{"formula": "Na6TiBr8", "sg": "R-3m, rhombohedral", "xc": "r²SCAN+U+rVV10", "mean Bader charge (Na) [e]": 0.87, "mean Bader charge (Ti) [e]": 1.46, "mean Bader charge (Br) [e]": -0.84}
{"formula": "YPdSn3", "sg": "I4mm, tetragonal", "xc": "DFT-r2SCAN", "mean Bader charge (Y) [e]": 1.66, "mean Bader charge (Pd) [e]": -0.98, "mean Bader charge (Sn) [e]": -0.23}
{"formula": "Sc4RhPt2", "sg": "R-3m", "xc": "DFT-r2SCAN", "mean Bader charge (Sc) [e]": 1.59, "mean Bader charge (Rh) [e]": -1.42, "mean Bader charge (Pt) [e]": -2.47}
{"formula": "CsLiSnSe2", "sg": "C2/m", "xc": "r²SCAN+rVV10", "mean Bader charge (Cs) [e]": 0.78, "mean Bader charge (Li) [e]": 0.87, "mean Bader charge (Sn) [e]": 0.75, "mean Bader charge (Se) [e]": -1.20}
{"formula": "Li2AcInO4", "sg": "I-42m, tetragonal", "xc": "DFT-r2SCAN", "mean Bader charge (Li) [e]": 0.89, "mean Bader charge (In) [e]": 1.78, "mean Bader charge (Ac) [e]": 2.24, "mean Bader charge (O) [e]": -1.45}
{"formula": "Cs2KGeBr5", "sg": "Cmc21, orthorhombic", "xc": "r²SCAN+rVV10", "mean Bader charge (Cs) [e]": 0.84, "mean Bader charge (K) [e]": 0.85, "mean Bader charge (Ge) [e]": 0.98, "mean Bader charge (Br) [e]": -0.70}
{"formula": "Ba3Au4In4", "sg": "Immm", "xc": "DFT-r2SCAN", "mean Bader charge (Ba) [e]": 1.30, "mean Bader charge (Au) [e]": -1.10, "mean Bader charge (In) [e]": 0.12}
{"formula": "Co2Si3P", "sg": "P-4m2, tetragonal", "xc": "DFT-r2SCAN", "mean Bader charge (Co) [e]": -0.81, "mean Bader charge (Si) [e]": 0.68, "mean Bader charge (P) [e]": -0.41}